First-principles data

Calculations on Ti3Mn2Ga6 (Pmmn) with r2SCAN yield a states at the Fermi level per eV per atom of its element (Ti 3d) of 1.02, a states at the Fermi level per eV per atom of its element (Mn 3d) of 0.61, a states at the Fermi level per eV per atom of its element (Ga 4s) of 0.016 and a states at the Fermi level per eV per atom of its element (Ga 4p) of 0.16.